Simulation summary

We ran r2SCAN+rVV10 with HSE06 band edges on CaCu5-type ThIr5(0001) on zinc-blende AlSb(100), lattice match 3 (remark: this method failed a lab check: a barrier's change between two metals on one substrate) and found that its φ_Bn is 1.11 eV and its φ_Bp is 0.445 eV.
When Fm-3m Au(110) on I-42d CuInSe2(110) is calculated with r2SCAN+rVV10 with HSE06 band edges (remark: this method failed a lab check: a barrier's change between two metals on one substrate), the φ_Bn is 0.106 eV and the φ_Bp is 0.636 eV. When Au on CuInSe2 is measured, the Schottky barrier for electrons is 0.5 eV (n-type) and the Schottky barrier for holes is 0.6 eV (effective barrier height, SXPS).
When the NiSi(010)/Si(001) interface is calculated with r2SCAN (remark: an idealized interface; this method failed its lab check), the n-type Schottky barrier height is 0.51 eV and the φ_B,p is 0.27 eV.
We ran r2SCAN with HSE06 band edges on Ti3SiC2 on Si(110) (remark: this method failed its lab check) and found that its φ_Bn is 0.44 eV and its φ_Bp is 0.68 eV.
When YIr on AlGaAs2(110) is calculated with r2SCAN with HSE06 band edges (remark: this method failed its lab check), the φ_Bn is 0.80 eV and the φ_Bp is 0.93 eV.
We ran r2SCAN+rVV10 with HSE06 band edges on a Ni(111) coating on Al2O3(100) (β-gallia structure) and found that its φ_Bn is 2.67 eV. When Ni on Al2O3 is measured, the Schottky barrier for electrons is 3.5 eV (approximate, MOCVD film on GaN, reverse bias -1 V, thermal I-V activation energy).
We ran r2SCAN+rVV10 with HSE06 band edges on Fm-3m Ir(111) on Cmcm Al2TiO5(010) (remark: this method failed a lab check: a barrier's change between two metals on one substrate) and found that its φ_Bn is 1.28 eV and its φ_Bp is 3.45 eV.
When the BP(001)/Sb interface is calculated with r2SCAN with HSE06 band edges (remark: this method failed a lab check: a barrier's change between two contacts on one III–V crystal; this method failed a lab check: a barrier's change between two nitrides or other such compounds on Si or Ge), the φ_Bn is 0.74 eV and the φ_Bp is 1.21 eV.
When rutile IrO2(110) on tetragonal ZnF2(110) is calculated with r2SCAN+rVV10 with HSE06 band edges (remark: this method failed a lab check: a barrier's change between two metals on one substrate), the φ_Bn is 2.17 eV and the φ_Bp is 3.99 eV.
When the Si(111)/TaSi2 interface, with Pd segregation is calculated with r2SCAN with HSE06 band edges (remark: this method failed its lab check), the φ_Bn is 0.68 eV and the φ_Bp is 0.44 eV.
We ran r2SCAN+rVV10 with HSE06 band edges on hexagonal Tb(0001) on triclinic In4Sn3O12(01-1) (remark: this method failed a lab check: a barrier's change between two metals on one substrate; 4f levels left out) and found that its φ_Bn is -0.42 eV and its φ_Bp is 3.20 eV.
We ran r2SCAN+rVV10 with HSE06 band edges on orthorhombic Y4C5(010) on tetragonal Y2Ge2O7(101) (remark: this method failed a lab check: a barrier's change between two metals on one substrate) and found that its φ_Bn is 1.00 eV and its φ_Bp is 4.83 eV.
We ran r2SCAN with HSE06 band edges on the AlSb(110)/PtGa2 interface (remark: this method failed a lab check: a barrier's change between two contacts on one III–V crystal; this method failed a lab check: a barrier's change between two nitrides or other such compounds on Si or Ge) and found that its φ_Bn is 0.899 eV and its φ_Bp is 0.673 eV.
We ran r2SCAN+rVV10 with HSE06 band edges on Fm-3m Al(100) on C2/m Al2O3(100) (remark: this method failed a lab check: a barrier's change between two metals on one substrate) and found that its φ_Bn is 2.27 eV and its φ_Bp is 4.37 eV. When Al on Al2O3 is measured, the Schottky barrier for electrons is 1.92 eV (film, interface of oxide with deposited Al counterelectrode, internal photoemission).